Calculated properties

Compound & Symmetry & Functional & Remark & Result \\
\hline
YSc₂Ni & No. 63 & r²SCAN & - & calculated density 4.35 g/cm^3 \\
Nb₇Mn & No. 139 & GGA-PBEsol & - & calculated density 8.844 g/cm^3; mean nearest-neighbor separation 2.764 Å; lattice parameter a 4.530 Å; lattice constant c 12.91 Å; mean Mn-site bond distance (CN = 8) 2.747 Å \\
Bi₂AsS₂ & No. 12 & r2SCAN+rVV10 & - & calculated density 7.19 g/cm^3; energy above the lowest-energy combination of other phases 15 meV/atom; E_coh 3.16 eV per atom \\
MgZr₂Nb₂Al₅ & No. 166 & r²SCAN & - & calculated density 4.94 g/cm^3; energy above the lowest-energy combination of other phases 55 meV/atom; E_coh 4.80 eV per atom; electronic DOS g(E_F) 0.52 per eV per atom \\
SrMgAsCl & No. 160 & r²SCAN & - & calculated density 3.277 g/cm^3; mean nearest-neighbor separation 2.785 Å; lattice parameter a 4.312 Å; lattice constant c 20.99 Å; mean Mg-site bond distance (CN = 6) 3.135 Å \\
Gd₇Ni₂Te₂ & No. 44 & r²SCAN & - & calculated density 8.12 g/cm^3; energy above the lowest-energy combination of other phases 8 meV/atom; E_coh 4.52 eV per atom; electronic DOS g(E_F) 0.76 per eV per atom \\
Cr₈Ir & No. 139 & r²SCAN & - & calculated density 8.51 g/cm^3 \\
K₃Ga₂N₃ & No. 63 & r²SCAN & - & calculated density 2.66 g/cm^3; energy above the lowest-energy combination of other phases 212 meV/atom; E_coh 2.98 eV per atom; electronic DOS g(E_F) 0.09 per eV per atom \\
Tl3LuAlCl15 & C2221 & r²SCAN & - & calculated density 3.58 g/cm^3; energy above the lowest-energy combination of other phases 25 meV/atom; E_coh 3.05 eV per atom \\
amorphous Sb28Se72 & - & r2SCAN+rVV10 & a learned potential made the glass & mass density (ρ) 5.00 g/cm^3 \\
ScMnGe₂ & No. 55 & r²SCAN & - & calculated density 6.10 g/cm^3; energy above the lowest-energy combination of other phases -25 meV/atom; E_coh 4.31 eV per atom; electronic DOS g(E_F) 0.37 per eV per atom \\
Zr₀.₄Bi₀.₃₄Te₀.₂₆O₁.₈₃ glass & - & r2SCAN+rVV10 & a learned potential made the glass & mass density (ρ) 6.32 g/cm^3 \\